First-principles data

[SevenNet-0 (machine-learned potential)] V2NbIr3 (P4/mmm, no. 123): cell volume V = 88.97 Å³, number of formula units Z = 1
[r2SCAN meta-GGA] Sc2Ir12Ge7 (P-6): cell volume V = 325.7 Å³, number of formula units Z = 1
[r2SCAN meta-GGA] titanium phosphide (P6_3/mmc, no. 194): unit-cell volume (Z = 2) = 63.36 Å³
[r2SCAN+D4] calcite (calcium carbonate): volume of the unit cell (hexagonal axes) = 364.5 Å³, number of atoms in the cell = 30